the cesium bismuth zinc sulfide Cs₂Bi₂ZnS₅ (Pnma, orthorhombic) was studied in a fit to the RPA's screening (on r2SCAN's bands), where its inverse range of the screening equals 1.18 Å⁻¹. VPd₄Pt₄ intermetallic (I4/mmm, tetragonal) was studied in r2SCAN meta-GGA, where its states at Fermi level with spin-orbit coupling equals 1.19 per eV per atom. Within r2SCAN+rVV10, the (110) facet of lanthanum aluminum telluride La₃AlTe₆ (Cmc2₁, orthorhombic) is found to have a surface energy of 0.51 J/m2. Within HSE06 hybrid DFT, the (010) facet of Ba₂ZnAl₂ intermetallic (Immm, orthorhombic) (6.8 Å film) is found to have a work function of 2.61 eV.